BaLa2O4 (space group Fd-3m, no. 227) by DFT (r2SCAN) → field gradient's asymmetry (O) 0.00, quadrupole coupling size (O) 0.367 MHz, highest NQR line (O) 0.110 MHz
Y6OsBr10 (space group P-1, no. 2) by r2SCAN+rVV10 → calculated least direct gap 0.29 eV
Rb2NaWF6 (space group Fm-3m, no. 225) by r2SCAN+U → field gradient Vzz (Rb) 0.00 ×10²¹ V/m², field gradient Vzz (Na) 0.00 ×10²¹ V/m², field gradient Vzz (W) 0.00 ×10²¹ V/m², field gradient Vzz (F) 7.54 ×10²¹ V/m², field gradient's asymmetry (F) 0.00
Ca8Hf3GeO16 (space group P21/m, no. 11), ion: Mn2+ by r2SCAN+U, scaled to measurement → energy of Mn²⁺'s emission from r2SCAN+U 1.79 eV
CaNi2Si2 (space group I4/mmm, no. 139), (101) face, top layer half a layer of Ca, then Ni by DFT (r2SCAN) → work function 2.72 eV
InSb2S4Cl (space group C2/m, no. 12), vacancy on the Cl sublattice (V_Cl), Δμ at the growth limit of lowest defect ΔHf by r2SCAN+rVV10 with HSE06 band edges (remark: further charges may be stable) → formation energy with Fermi level at valence band top (charge +1) -0.21 eV, formation energy with Fermi level at valence band top (charge 0) 1.86 eV, formation energy with Fermi level at valence band top (charge -1) 3.72 eV
ordered Ge0.75Si0.25O2 (space group P3221, no. 154) by DFT (r2SCAN) → band gap's slope at 300 K -1.24 meV/K, band gap's zero point shift -700 meV, band gap's shift at 300 K -935 meV, band gap's change from 0 to 300 K -235 meV, mean electronic permittivity 2.80
Ti2Co3Sn2 (space group R3m) by DFT (r2SCAN) → net magnetic moment 0.14 μB per atom
α-LiSiON by DFT (r2SCAN) → isochoric specific heat at 298 K 0.934 J/(g K)
magnesium fluorotitanate (MgTiF6) (space group Fm-3m, no. 225), at the lattice parameters of MgZrF6 by DFT (LDA) → calculated smallest direct gap 4.433 eV
magnesium metasilicate (MgSiO3) (space group Ibam, no. 72) by MACE-MPA-0 (machine-learned potential) → lowest optical phonon at the zone centre (negative if imaginary) 28.30 cm⁻¹
Fe4HfSi3 (space group P4/mmm, no. 123), (001) in-plane biaxial strain of -1% by MACE-MPA-0 (machine-learned potential) → lowest optical phonon at the zone centre (negative if imaginary) 151.7 cm⁻¹
MoMn2GeN (space group P4/mbm, no. 127) by DFT (r2SCAN) → states at the Fermi level 0.50 per eV per atom
Dy6FeTe2 (space group P-62m) by r2SCAN+rVV10 → shear modulus 36 GPa, Young's modulus 90 GPa
Sr2Al2O5 (space group Ima2, no. 46), O self-interstitial (O_i), Δμ at the growth limit of lowest defect ΔHf by r2SCAN with HSE06 band edges (remark: further charges may be stable) → formation energy with Fermi level at valence band top (charge -1) 1.88 eV, formation energy with Fermi level at valence band top (charge -2) 3.46 eV
LaBiSnO6 (space group P-31c, no. 163), calculated at 300 K by DFT (r2SCAN) → frequency below which heat is carried in 100 nm grains (50%) 69 cm-1, frequency below which heat is carried in 100 nm grains (90%) 245 cm-1